{"compound": "Ac3GeS2", "space_group": "C2/c", "method": "r²SCAN", "cell volume V [Å³]": 741.6, "number of atoms in the cell": 24}
{"compound": "PbCs2GeBr6", "space_group": "Fm-3m", "method": "PET-OMat-S+D3(BJ) (machine-learned potential)", "cell volume V (Z = 4) [Å³]": 1505}
{"compound": "Ge4Sb2Te7", "space_group": "R-3m", "method": "r²SCAN+rVV10", "cell volume V (hexagonal axes) [Å³]": 1128, "number of atoms in the cell": 39, "volume per atom [Å³]": 28.93}
{"compound": "Co2ZrP2", "space_group": "P-3m1", "method": "GGA-PBEsol", "cell volume V [Å³]": 68.35, "number of formula units Z": 1}
{"compound": "Ga2BiLaO6", "space_group": "R3", "method": "SevenNet-0+D3(BJ) (machine-learned potential)", "cell volume V (hexagonal axes, 30 atoms) [Å³]": 361.0}
{"compound": "BaSrHfTiO6", "space_group": "Pmmm", "method": "SevenNet-0 (machine-learned potential)", "cell volume V [Å³]": 136.0, "number of atoms in the cell": 10, "volume per atom [Å³]": 13.60}
{"compound": "2H-SnS2", "method": "PBE+D3", "cell volume V (3 atoms) [Å³]": 70.14}
{"compound": "Ba3Ti2GeO9", "space_group": "C2", "method": "r²SCAN", "cell volume V [Å³]": 375.9, "number of atoms in the cell": 30, "volume per atom [Å³]": 12.53}
{"compound": "RhZnSr3O6", "space_group": "R-3c", "method": "r²SCAN", "cell volume V (hexagonal axes, Z = 6) [Å³]": 886.4, "volume per atom [Å³]": 13.43}
{"compound": "Ga4Ca", "space_group": "I4/mmm", "method": "GGA-PBE", "cell volume V [Å³]": 209.7, "number of formula units Z": 2, "volume per atom [Å³]": 20.97}
{"compound": "Y2Ca3Te6", "space_group": "C2/m", "method": "r²SCAN+rVV10", "cell volume V [Å³]": 733.3, "number of formula units Z": 2}
{"compound": "GaCu2YSi", "space_group": "I4mm", "method": "r²SCAN", "cell volume V [Å³]": 162.1, "number of formula units Z": 2, "volume per atom [Å³]": 16.21}